We ran DFT-r2SCAN on Eu2Ni2Si (Immm) and found that its energy above hull is 43 meV/atom, its cohesive energy is 4.09 eV/atom, its states at Fermi level is 0.86 per eV per atom, its unenhanced Sommerfeld coefficient is 10.15 mJ/(mol K²) and its density is 7.70 g/cm³.
We ran PBEsol+DMFT on trigonal V$_{2}$Pt$_{3}$S$_{4}$Se$_{6}$ (P3m1) ((0001) plane strained biaxially by +0.75%) and found that its electronic heat capacity coefficient γ is 128.41 mJ/(mol K²).